Computed values

## CsRb<sub>2</sub>SbCl<sub>6</sub> [R3]
HSE06 results
calculated smallest direct band-gap energy E<sub>g</sub>,dir: 4.54 eV
calculated band gap with SOC: 4.23 eV
calculated minimum direct band gap with spin-orbit coupling: 4.23 eV

## LuZr4In [Cmmm]
HSE06 results
N(E) within ~0.2 eV of E<sub>F</sub>: 0.626 states/eV per atom

## BaCd2AgSi [I4mm]
r2SCAN results
electrical resistivity at 300 K: 20.5 uOhm cm

## BaAgSn [P6<sub>3</sub>/mmc]
r2SCAN results
total magnetic moment per atom: 0.08 Bohr magnetons per atom

## TiPd [Pmma], at the lattice parameters of TiAg
HSE06 results
N(E) within ~0.2 eV of E<sub>F</sub>: 0.846 states/eV per atom
mean carrier speed at the Fermi energy: 3.323 10⁵ m/s

## PtAu<sub>5</sub> [C2/m], 12 GPa
HSE12 results
N(E) within ~0.2 eV of E<sub>F</sub>: 0.233 states/eV per atom

## Ge-I, In substitutional next to an In substitutional
r2SCAN results
(-/0) thermodynamic transition level above the valence band edge: 0.13 eV
(2-/-) thermodynamic transition level above the valence band edge: 0.43 eV

## Re<sub>3</sub>Se<sub>4</sub>Te<sub>2</sub> [P-3m1]
r2SCAN+rVV10 results
remark: doubtful
spin polarization near E<sub>F</sub>: 48.82 %

## ZrNi2Si2 [I4/mmm], neutral Ni vacancy, Ni-rich
r2SCAN results
E<sub>f</sub> (unrelaxed): 1.68 eV
Δμ<sub>tot</sub>: 0.0 μ_B

## Ti<sub>6</sub>Ru<sub>5</sub>Ga [Immm]
r2SCAN results
volume per atom: 14.6 Å3/atom

## cubic BAs
MPB, on r2SCAN with the gap of HSE06 results
min. pitch of two adjacent waveguides operating at 1310 nm: 1087 nm

## SrMgPd [P4/nmm]
r2SCAN results
volume per atom: 25.6 Å3/atom

## CaRhGaGe<sub>2</sub> [I-4m2]
r2SCAN results
calculated E<sub>g</sub>: 0.00 eV

## Pd5InP [P4/mmm]
r2SCAN results
u<sub>rms</sub> of Pd along c at 298 K: 0.075 Å
rms vibrational amplitude of palladium in a direction perpendicular to c at 298 K: 0.079 Å
u<sub>rms</sub> of In along c at 298 K: 0.078 Å
rms vibrational amplitude of indium in a direction perpendicular to c at 298 K: 0.079 Å
u<sub>rms</sub> of P along c at 298 K: 0.077 Å
rms vibrational amplitude of phosphorus in a direction perpendicular to c at 298 K: 0.071 Å

## Ag<sub>2</sub>CdSiSe<sub>3</sub>S [Cm]
r2SCAN+rVV10 results
volume per atom: 24.3 Å3/atom

## Ga<sub>2</sub>Mo<sub>3</sub>O<sub>12</sub> [Pbcn]
r2SCAN results
avg. Bader vol. (Ga): 6.7 Å³
avg. Bader vol. (Mo): 11.4 Å³
avg. Bader vol. (O): 17.3 Å³

## La<sub>8</sub>Ag<sub>2</sub>Zn [C2/m]
r2SCAN results
bare conduction-electron plasma energy E<sub>p</sub>: 2.56 eV
lowest bare plasma energy over all polarisations: 2.47 eV
lowest plasmon energy: 10.90 eV
quasi-static Q<sub>LSPR</sub> (−ε<sub>1</sub>/ε<sub>2</sub>) at 633 nm: 0.60
solar absorptivity of the opaque material: 32 %
visible light transmission (VLT) through a 10 nm film: 23 %

## Mn2NbS6 [C2/m]
r2SCAN results
modulus of rigidity (G): 17 GPa
Young's modulus: 42 GPa

## Sc<sub>3</sub>ZrC<sub>2</sub>S<sub>2</sub> [P3m1]
r2SCAN results
heat of formation: -1.55 eV atom⁻¹

## YbF2 [P42/mnm]
r2SCAN results
spectral position of the reflectivity minimum: 460 nm
reflectivity at the dip: 7 %

## Y5Cu4Al [P4/mmm]
r2SCAN results
volume-specific absorption cross-section σ<sub>abs</sub>/V of a small sphere in H₂O (400–700 nm): 22 μm²/μm³
volume-specific absorption cross-section σ<sub>abs</sub>/V of a small sphere in H₂O (700–1350 nm): 8.2 μm²/μm³

## SrReH<sub>9</sub> [P6<sub>3</sub>/mmc]
r2SCAN results
volume per atom: 9.1 Å3/atom

## spinel MnFe2O4 [Fd-3m]
Boltzmann equation in r2SCAN results
off-diagonal share of the lattice thermal conductivity at 300 K from r2SCAN Boltzmann transport: 5.00 %
mean phonon Γ/ω (r2SCAN, 300 K): 2.9 %

## CaV2O4 [Fddd]
r2SCAN with spin–orbit coupling results
V orbital magnetic moment (spin quantization axis along b): -0.039 μ_B
orbital moment per V atom (M ∥ a): -0.040 μ_B